Computed values

GaCuHfGe in P4/nmm, #129 / DFT-r2SCAN / mean Bader basin volume (Hf) 14.3 Å³ / mean Bader basin volume (Cu) 12.9 Å³ / mean Bader basin volume (Ga) 18.5 Å³ / mean Bader basin volume (Ge) 18.9 Å³
RuSc3Na3O8 in R-3m, #166 / DFT-r2SCAN / mean Bader basin volume (Na) 8.1 Å³ / mean Bader basin volume (Sc) 8.4 Å³ / mean Bader basin volume (Ru) 11.2 Å³ / mean Bader basin volume (O) 15.2 Å³
ReKRbBr6 in P-31c, #163 / r2SCAN+rVV10 / mean Bader basin volume (Rb) 30.0 Å³ / mean Bader basin volume (K) 23.0 Å³ / mean Bader basin volume (Re) 15.0 Å³ / mean Bader basin volume (Br) 39.3 Å³
Ga27As25N2 in R3m, #160 / DFT-r2SCAN / mean Bader basin volume (Ga) 16.1 Å³ / mean Bader basin volume (As) 28.3 Å³ / mean Bader basin volume (N) 16.5 Å³